r2SCAN gives NaO6Pb2Sc (R3) an average QTAIM atomic volume of Na of 7.9 Å^3, an average QTAIM atomic volume of Pb of 14.6 Å^3, an average QTAIM atomic volume of Sc of 8.7 Å^3 and an average QTAIM atomic volume of O of 14.5 Å^3. r²SCAN+rVV10 predicts that Cl6GeZr (C2/m) has an average QTAIM atomic volume of Zr of 11.8 Å^3, an average QTAIM atomic volume of Ge of 15.9 Å^3 and an average QTAIM atomic volume of Cl of 30.1 Å^3. r²SCAN+rVV10 predicts that C18H4Cl4N4S4 (P-1) has an average QTAIM atomic volume of C of 8.8 Å^3, an average QTAIM atomic volume of H of 5.9 Å^3, an average QTAIM atomic volume of N of 16.0 Å^3, an average QTAIM atomic volume of S of 23.6 Å^3 and an average QTAIM atomic volume of Cl of 27.9 Å^3. r²SCAN+rVV10 gives Ca2HfSb4Sc (P2/m) an average QTAIM atomic volume of Ca of 14.7 Å^3, an average QTAIM atomic volume of Sc of 12.3 Å^3, an average QTAIM atomic volume of Hf of 16.2 Å^3 and an average QTAIM atomic volume of Sb of 41.4 Å^3.